Crystal & Symmetry & Case & Theory & Remark & Result \\
\hline
ordered ZnTe₀.₂Se₀.₈ (001) & No. 119 & top layer half a layer of Zn, then Se, Zn, Se, Zn, Se, Zn and Se and, on the other side, top layer half a layer of Zn, then Te & r2SCAN & - & γ_avg 0.54 J/m2; directionally averaged mean tensile surface stress f -0.3 N/m \\
Mg₁₃Ir₃ & No. 167 & - & r2SCAN & - & absorptive part ε2 of the interband dielectric function averaged from 800 to 2500 nm 37 \\
Al₁₁O₁₅N & No. 1 & - & r2SCAN & - & max. EO coefficient rij 0.19 pm/V; maximum electro-optic figure of merit n³r 1.02 pm/V; maximum electro-optic figure of merit n³r/ε (ε along the field) 0.12 pm/V \\
C₆H₂K₂N₂O₄ & No. 62 & - & r2SCAN+rVV10 & - & c-axis electron effective mass 1.8 m₀; me* along a 2.0 m₀; electron effective mass along b 2.7 m₀ \\
Tl₃I₂Cl & No. 15 & - & r2SCAN+rVV10 & - & electron effective mass 0.42 m₀ \\
V4WS8 & P63/mmc & - & r2SCAN & - & formation enthalpy -1.00 eV/atom \\
Ba₆Zn₂Ga & No. 71 & - & r2SCAN & - & occupation n_5p per Ba atom 6.0; occupied Ba 5p band centre relative to EF -14.44 eV; occupation n_3d per Zn atom 10; occupied Zn 3d band centre relative to EF -7.27 eV; occupation n_4s per Ga atom 1.8; occupied Ga 4s band centre relative to EF -5.37 eV \\
CH₈BeF₄LiNO & No. 14 & - & r2SCAN+rVV10 & - & m*_DOS,h 20 m₀; valence-band effective DOS at 300 K 2.3e+21 cm^-3; energy spacing of the two uppermost valence bands 0.00 eV \\
Ba₂GeO₄ & No. 14 & electron carriers & HSE06 + SOC & - & S (300 K, doping 1e+18 cm⁻³) -372 μV/K; S (300 K, doping 1e+19 cm⁻³) -185 μV/K; S (300 K, doping 1e+20 cm⁻³) -55 μV/K \\
SeF & No. 1 & - & r2SCAN+rVV10 & - & C11 52.1 GPa; C12 5.8 GPa; C13 11.6 GPa; C22 19.9 GPa; C23 6.4 GPa; C33 16.6 GPa \\
CsRbLi2Te2 & P4mm & - & r2SCAN+D3(BJ)-ATM & without LO-TO splitting & top zone-centre optical mode 319 1/cm \\
Cd3ZnTe4 & R3m & - & Stillinger-Weber (force field) & - & B0 46 GPa \\
V₅Ga₂Ge & No. 140 & - & r2SCAN & - & net spin moment 0.00 Bohr magnetons per atom \\
VCoB₃ (001) & No. 63 & top layer VCoB₃, then VCoB₃ & r2SCAN & - & directionally averaged tensile surface stress 3.8 N/m \\
NbMo₂O₆ & No. 136 & +1.5% biaxial strain in the (100) plane & r2SCAN & - & density of states within about 0.4 eV of the Fermi energy 0.338 states/eV per atom; strain-induced change in total energy 4.433 meV atom⁻¹; mean in-plane stress (negative in compression) 4.281 GPa \\
Na₃RhH₆ & No. 62 & - & r2SCAN shifted to the HSE06 gap & - & direct optical absorption onset E_onset at 1 μm⁻¹ 4.82 eV; theoretical offset of the absorption onset above the band gap 0.50 eV; direct optical absorption onset E_onset at 10 μm⁻¹ 5.29 eV; direct optical absorption coefficient α at λ = 589 nm 0.00 per μm; ideal solar cell efficiency η (thickness L = 0.5 μm, direct absorption) 0.0 % \\
FeNi₂Pt₄ & No. 71 & - & PBEsol & - & formation enthalpy -0.13 eV/atom \\
amorphous Zr2Al2O7 & - & interstitial Co & HSE06 & this method failed its lab check; a learned potential made the glass & site-to-site standard deviation of the ε(+3/+2) transition level relative to the valence band maximum 0.45 eV; site-to-site standard deviation of the ε(+2/+1) transition level relative to the valence band maximum 0.45 eV; site-to-site standard deviation of the ε(+1/0) transition level relative to the valence band maximum 0.29 eV \\
La₂ScAl & No. 11 & - & r2SCAN & - & C11 61.4 GPa; C12 26.0 GPa; C13 30.8 GPa; C22 77.9 GPa; C23 26.4 GPa; C33 74.4 GPa \\
FeNi8Pd3 & Pm & - & r2SCAN & - & formation enthalpy 0.04 eV/atom \\
TiPtS₂Se₂ & No. 164 & at 6 GPa & GFN1-xTB (tight binding) & doubtful: it relaxed to a cell whose proportions differ from the given one's by over 8%; without LO-TO splitting & top zone-centre optical mode 328 1/cm \\
Cu₂HgSnSe₂S₂ & No. 42 & - & HSE06 + SOC & - & σa/τ (undoped, 300 K) 3.4e-05 ×10¹⁸ per Ω m s; σa/τ (undoped, 600 K) 0.020 ×10¹⁸ per Ω m s; σa/τ (undoped, 900 K) 0.21 ×10¹⁸ per Ω m s; b-axis electrical conductivity per relaxation time σ/τ of the undoped material at 300 K 3e-05 ×10¹⁸ per Ω m s; b-axis electrical conductivity per relaxation time σ/τ of the undoped material at 600 K 0.019 ×10¹⁸ per Ω m s; b-axis electrical conductivity per relaxation time σ/τ of the undoped material at 900 K 0.20 ×10¹⁸ per Ω m s \\
tetragonal Cu₃AsS₄ & - & Hg incorporated on the Cu sublattice (Hg_{Cu}) (site 1 of 2), 1 in 15 & r2SCAN+rVV10 & - & substitution energy 1.08 eV \\
Y₄O(NO₃)(OH)₉ & No. 4 & - & r2SCAN & - & maximum TSM electromechanical coupling k² 0.4 %; maximum effective transverse piezoelectric coefficient e31,f 0.15 C/m²; (e31,f²/ε)_max 0.31 GPa \\